First-principles data

TaTi2Co6 [C222] by revTPSS (remark: another spin order may be lower) => total magnetic moment per formula unit 3.63 μB
SrMnN2 [No. 166] by r2SCAN => total magnetic moment per formula unit 0.00 μB
chalcopyrite BeCN2 by r2SCAN => total magnetic moment per formula unit 0.00 μB
Zr4Zn [No. 87] by r2SCAN => total magnetic moment per formula unit 0.43 μB
Mn3FeCo4P4 [No. 6] by PBEsol => total magnetic moment per formula unit 10.59 μB
L12 Ni3Fe by PBE => total magnetic moment per formula unit 4.74 μB
CsAu2F7 [No. 5] by r2SCAN => total magnetic moment per formula unit 0.00 μB
Ac2PuO6 [No. 58] by r2SCAN => total magnetic moment per formula unit 2.00 μB